First-principles data

With r²SCAN, we obtain for a-Si$_{0.61}$Ca$_{0.39}$O$_{0.723}$N$_{0.591}$ (remark: a learned potential made the glass) a static dielectric constant of 10.574. Calculations on amorphous Sn66Zn27Hf7 oxide with r²SCAN (remark: a learned potential made the glass) yield a static dielectric constant of 16.490. Calculations on a-As$_{14}$Se$_{86}$ (at.%) with r²SCAN (remark: a learned potential made the glass) yield a static dielectric constant of 10.064. With r²SCAN, we obtain for a-Si$_{49}$C$_{33}$N$_{18}$ (at.%, ρ = 2.359 g/cm³) (remark: a learned potential made the glass) a static dielectric constant of 10.6.